DFT results

Q: What does HSE06 give for CdGe₄Te₅ (I4/mmm)?
A: The unit cell volume is 535.0 Å³, the number of formula units Z is 2 and the volume per atom is 26.75 Å³.

Q: What does HSE06 give for Zr₂PdAl₃ (R3̄m)?
A: The volume of the unit cell (hexagonal axes, Z = 3) is 311.3 Å³.

Task: estimate the r2SCAN result for B20 FeGe (P213).
Answer: unit cell volume 105.4 Å³ and number of atoms in the cell 8

Q: What does AM05 give for Ag2CrO4 (Pnma)?
A: The unit cell volume (28 atoms) is 383.3 Å³.

Task: estimate the r2SCAN result for EuF₃ (Cmcm).
Answer: unit-cell volume (Z = 4) 203.4 Å³

Task: estimate the r²SCAN+rVV10 result for C₆H₁₆N₂S₄W (P1̄).
Answer: conventional cell volume (58 atoms) 627.6 Å³

Q: What does r²SCAN+U give for CuZn(SO4)2 (P21/c)?
A: The volume of the conventional unit cell is 275.3 Å³, the number of atoms in the cell is 24 and the volume per atom is 11.47 Å³.

Q: What does r2SCAN give for Au₈In₃Sn (Cm)?
A: The volume of the conventional unit cell is 518.2 Å³ and the number of formula units Z is 2.

Q: What does PET-OMat-S (machine-learned potential) give for Ag3NbS3Se (R3m)?
A: The conventional cell volume (hexagonal axes) is 684.9 Å³ and the number of atoms in the cell is 24.

Task: estimate the PBEsol result for WPdNi₂Ge₂ (P4mm).
Answer: conventional cell volume 80.32 Å³, number of atoms in the cell 6 and volume per atom 13.39 Å³

Q: What does r²SCAN+D4 give for ThGeTe (I4/mmm)?
A: The unit-cell volume is 325.9 Å³ and the number of atoms in the cell is 12.

Task: estimate the PBE result for B2 YZn (Pm-3m).
Answer: unit cell volume 45.72 Å³ and number of formula units Z 1

Task: estimate the PBEsol result for IrNiCu4Ga4 (P4mm).
Answer: conventional cell volume 128.2 Å³ and number of atoms in the cell 10

Task: estimate the PBEsol result for MgCd₂SSe₂ (Cmc2₁).
Answer: unit cell volume 628.4 Å³, number of atoms in the cell 24 and volume per atom 26.18 Å³

Q: What does revPBE give for Ga₄SnS₇ (Pc)?
A: The unit cell volume is 613.7 Å³ and the number of formula units Z is 2.

Q: What does r2SCAN give for Mg₂HgZn₃Se₆ (P3m1)?
A: The volume of the unit cell is 299.8 Å³, the number of formula units Z is 1 and the volume per atom is 24.98 Å³.